PtSe2 on Bi2Se3; r2SCAN+rVV10; binding energy Eb: 14.3 meV Å⁻²; vdW gap width: 3.38 angstrom; interface dipole: -0.0236 eV